Calculated properties

SnSb2Te4 (space group R-3m); GW (G₀W₀@r2SCAN); calculated min. direct gap: 0.48 eV; quasiparticle weight at the valence band maximum: 0.76; renormalisation factor Z at the conduction-band minimum: 0.77
CaMg2ZnF8 (space group Cmmm); r2SCAN meta-GGA; electron effective mass for density of states calculations: 0.56 m₀; effective density of states at the conduction band edge at room temperature: 1.1e+19 per cm³; splitting between the lowest and second-lowest conduction bands: 2.69 eV; effective mass of holes: 4.1 m₀; valence band DOS mass: 18 m₀; valence band effective density of states Nv at room temperature: 1.9e+21 per cm³
SrNiF4 (space group Cmcm); r2SCAN meta-GGA (remark: doubtful); hole effective mass (harmonic mean over directions): 2.795 m₀
NaMg2F5 (space group Cmcm); HSE06 hybrid DFT; calculated min. direct gap: 8.62 eV